First-principles data

At the MS-PBEl level, ScSe in P-6m2 shows a volume of the unit cell (Z = 1) of 42.01 Å³.

At the DFT (r2SCAN) level, Pt6CoFe2Hf3 in C2/m shows a volume of the unit cell (24 atoms) of 367.9 Å³ and a volume per atom of 15.33 Å³.

According to DFT-PBEsol, Sn2In2AgCuSe8 in Imm2 has a unit cell volume of 689.5 Å³, a number of formula units Z of 2 and a volume per atom of 24.62 Å³.

At the DFT-PBE level, MnCs2I6 in Fm-3m shows a volume of the unit cell (36 atoms) of 1607 Å³.

According to r²SCAN+rVV10, CuPb2O2BrCl in Cm has a unit cell volume (14 atoms) of 281.0 Å³.

At the PET-MAD-S 1.6 (machine-learned potential) level, Ga2CuPS2 in I-4m2 shows a unit cell volume of 230.7 Å³ and a number of atoms in the cell of 12.

At the DFT (r2SCAN) level, ZnPd5Zr in P4/mmm shows a conventional cell volume (7 atoms) of 113.0 Å³ and a volume per atom of 16.15 Å³.

According to DFT (r2SCAN), Au4AgSr2Sb3 in P-4m2 has a volume of the unit cell of 248.7 Å³ and a number of formula units Z of 1.